Calculated properties

At the r²SCAN+SOC level, p-type transport in V$_{2}$Ta$_{2}$SrO$_{11}$ (Cm) shows a highest power factor over relaxation time (300 K) of 9.8 ×10¹⁰ W/(m K² s), a highest power factor over relaxation time (600 K) of 21 ×10¹⁰ W/(m K² s) and a highest power factor over relaxation time (900 K) of 28 ×10¹⁰ W/(m K² s).

At the r2SCAN level, AuAgY$_{2}$ (P4/mmm) shows a permittivity at 633 nm (ε1) of -3.8 and a permittivity at 633 nm (ε2) of 5.8.

At the r²SCAN+rVV10 level, amorphous As-Te-Se-Ge (25 at.% Te, 20 at.% Se and 13 at.% Ge, balance As) (remark: a learned potential made the glass) shows a mean Born charge (As) of 0.56 e, a mean Born charge (Ge) of 2.17 e, a mean Born charge (Se) of -1.67 e and a mean Born charge (Te) of -0.83 e.

At the r2SCAN level, Rh$_{6}$RuFe (P4/mmm) shows a net magnetic moment of 0.00 μB per atom.

According to r²SCAN+SOC, Pt$_{9}$NiHf$_{2}$ (P4/mmm) has a magnetic anisotropy constant of 0.12 MJ/m³ and a magnetic anisotropy energy of 0.14 meV per magnetic atom.

According to r2SCAN, Sc10Ge6C (P-31m) has a field gradient Vzz (Ge) of 8.90 ×10²¹ V/m², a field gradient's asymmetry (Ge) of 0.13, a quadrupole coupling size (Ge) of 42.2 MHz, a highest NQR line (Ge) of 7.02 MHz, a field gradient Vzz (C) of 0.11 ×10²¹ V/m² and a field gradient's asymmetry (C) of 0.00.

According to r2SCAN, Hf$_{3}$La$_{4}$O$_{12}$ (P$\bar{1}$) has a nearest neighbours (Hf–O) of 2.07 Å and a nearest neighbours (La–O) of 2.30 Å.

According to r2SCAN, InIrZr$_{6}$ (R$\bar{3}$) has a field gradient Vzz (Zr) of 9.17 ×10²¹ V/m², a field gradient's asymmetry (Zr) of 0.83, a quadrupole coupling size (Zr) of 39.0 MHz, a highest NQR line (Zr) of 10.6 MHz and a field gradient's asymmetry (In) of 0.00.

According to r2SCAN, Ga$_{2}$GeO$_{4}$(010) surface (Ama2) (terminated by half a plane of O over Ge) has a filled surface states above valence top of 0.73 eV, an empty surface states below conduction bottom of 0.33 eV and a tensile surface stress averaged over directions of -0.8 N/m.

According to SevenNet-l3i5 (machine-learned potential), BaMgTeSe (Pm) has a transverse speed of sound in a polycrystal of 1.803 km/s and an elastic Debye temperature of 188.4 K.

At the AM05 level, Al$_{4}$CuNi$_{2}$ (R$\bar{3}$m) shows a formation energy of -0.17 eV per atom.

According to r2SCAN, SnLa$_{3}$O$_{6}$ (Cmc2$_{1}$) has a sunlight absorbed by an opaque piece of 81 %, a daylight through a 10 nm film of 91 %, a width of hyperbolic range of 0.68 eV and a mean interband ε2 from 800 to 2500 nm of 1.9.

According to PBEsol, Cu$_{6}$Ag$_{6}$RuCo$_{3}$ (Pm) (+1% uniaxial strain along [100]) has a net magnetic moment of 0.33 μB per atom.

According to r²SCAN+rVV10 with HSE06 band edges, tungsten carbide (10$\bar{1}$0) on an arsenic pentoxide (100) substrate (remark: this method failed a lab check: a barrier's change between two metals on one substrate) has an electron barrier of 0.167 eV and a hole barrier of 3.62 eV.

At the r²SCAN+U level, NiP$_{3}$O$_{9}$ (Pbcm) shows a field gradient Vzz (Ni) of -8.10 ×10²¹ V/m², a field gradient's asymmetry (Ni) of 0.59, a quadrupole coupling size (Ni) of 31.7 MHz and a highest NQR line (Ni) of 16.7 MHz.

According to r²SCAN+rVV10, ordered KCl$_{0.5}$Br$_{0.5}$ (R$\bar{3}$m) has a volume of 32.6 Å³ per atom.